Calculated properties

According to DFT (PBEsol), CdSnO3 in Cm, #8 has a volume of the unit cell of 250.9 Å³ and a number of atoms in the cell of 20.
At the DFT (PBEsol) level, TiIrO4 in I41md shows a volume of the unit cell (Z = 4) of 252.2 Å³.
At the r2SCANh level, zircon-type HoPO4 shows a volume of the unit cell of 280.6 Å³ and a number of formula units Z of 4.
At the r2SCAN meta-GGA level, La6MgAl3AsSe13 in P3, #143 shows a volume of the unit cell (Z = 1) of 634.1 Å³.
According to PBE+D3(BJ), WMoSSe3 in Pmn21, #31 has a volume of the unit cell of 230.3 Å³ and a number of formula units Z of 2.
At the GFN1-xTB (tight binding) level, HfTi4V2N7 in R3m, #160 (remark: doubtful: it relaxed to a cell whose proportions differ from the given one's by over 8%) shows a volume of the unit cell (hexagonal axes) of 365.3 Å³, a number of atoms in the cell of 42 and a volume per atom of 8.699 Å³.
At the optB86b-vdW level, HgSnF8 in P-1 shows a volume of the unit cell (Z = 1) of 143.6 Å³ and a volume per atom of 14.36 Å³.
At the r2SCAN meta-GGA level, W2ZrPd4Ge2Si2 in Immm shows a volume of the unit cell (22 atoms) of 340.0 Å³.
At the rSCAN level, K2VFCl4 in P4/mmm, #123 shows a volume of the unit cell of 203.7 Å³ and a number of formula units Z of 1.
According to r2SCAN+U, orthorhombic CaTiO3 in Pnma, #62 has a volume of the unit cell of 223.4 Å³ and a number of formula units Z of 4.
At the EAM (force field) level, NiFe in P4mm shows a volume of the unit cell (Z = 4) of 90.51 Å³.
According to DFT (PBEsol), TiSnC2 in P-4m2, #115 has a volume of the unit cell (Z = 1) of 57.73 Å³.
According to EAM (force field), Ti5Co4Ag in P4/mmm, #123 (remark: doubtful: it relaxed to a cell whose proportions differ from the given one's by over 8%) has a volume of the unit cell (10 atoms) of 149.1 Å³.
At the DFT-LDA level, alpha-Sn shows a volume of the unit cell of 263.6 Å³ and a number of atoms in the cell of 8.
At the r2SCAN meta-GGA level, TiMo2NiSi4 in Pm (remark: doubtful: it relaxed to a cell whose proportions differ from the given one's by over 8%) shows a volume of the unit cell (Z = 1) of 109.1 Å³ and a volume per atom of 13.63 Å³.
At the r2SCAN-L level, WB2 in R-3m, #166 shows a volume of the unit cell (hexagonal axes, Z = 3) of 86.40 Å³.
At the WC level, MgZrN2 in R-3m, #166 shows a volume of the unit cell (hexagonal axes) of 136.6 Å³ and a number of atoms in the cell of 12.
At the r2SCAN+rVV10 level, PdScAlTe5 in P3m1, #156 shows a volume of the unit cell (Z = 3) of 685.2 Å³.
According to HSE06 hybrid DFT, chalcopyrite CdSnAs2 in I-42d has a volume of the unit cell of 452.8 Å³ and a number of atoms in the cell of 16.
At the DFT (PBE) level, SnTe2 in Fd-3m, #227 shows a volume of the unit cell (Z = 16) of 1624 Å³.
At the DFT (PBEsol) level, KC in I41/acd, #142 shows a volume of the unit cell (Z = 16) of 821.2 Å³.
At the PET-OMat-S (machine-learned potential) level, AgCuAuSn in Pmmm, #47 shows a volume of the unit cell (Z = 1) of 71.50 Å³.
At the DFT-LDA level, TaWC2 in R-3m shows a volume of the unit cell (hexagonal axes) of 125.7 Å³, a number of atoms in the cell of 12 and a volume per atom of 10.48 Å³.
At the r2SCAN meta-GGA level, TiPt6Sn in I4/mmm, #139 shows a volume of the unit cell (Z = 4) of 502.4 Å³ and a volume per atom of 15.70 Å³.